r²SCAN+rVV10 run on NaTlI2 in R-3m finished: electron band mass = 0.48 m0
r2SCAN meta-GGA run on rhombohedral MgLa2ZrO6 in R-3, No. 148 finished: electron band mass = 2.19 m0
r2SCAN meta-GGA run on cubic SrCaY4O8 in F-43m, No. 216 finished: electron band mass = 0.46 m0
DFT (PBEsol) run on triclinic YSO in P1, No. 1 finished: electron band mass = 0.91 m0